[r2SCAN meta-GGA] Zr3Pb2C2 (R-3m): volume of the unit cell (hexagonal axes) = 390.6 Å³, number of atoms in the cell = 21
[r2SCAN+rVV10] Ba2Cu2Te2S (C2/m): volume of the unit cell = 380.7 Å³, number of atoms in the cell = 14
[DFT (PBE)] In2ScYN4 (#8): volume of the unit cell = 209.9 Å³, number of formula units Z = 2, volume per atom = 13.12 Å³
[rev-vdW-DF2] MoPtS4 (#10): volume of the unit cell (Z = 1) = 111.4 Å³
[DFT (PBEsol)] AuAg3La2 (#25): volume of the unit cell = 140.2 Å³, number of atoms in the cell = 6
[r2SCAN+rVV10] Ir3Ge2Te (P21/m): volume of the unit cell = 431.5 Å³, number of formula units Z = 4
[HSE06 hybrid DFT] CuCrTe2 (R-3m): volume of the unit cell (hexagonal axes) = 333.2 Å³, number of formula units Z = 3
[DFT (PBEsol)] TiMoCo4 (F-43m): volume of the unit cell = 278.9 Å³, number of atoms in the cell = 24